Calculated properties

L21 AlTaNi2, (100) surface, outermost layer half a plane of Ni, subsurface TaAl | DFT (r2SCAN) | E_surf: 2.85 J/m²